DFT results

Q: What does r2SCAN+rVV10 give for Ba3Sr2Mg2Au4 [P-3m1]?
A: The D(E_F) with spin-orbit interaction is 0.66 per eV per atom.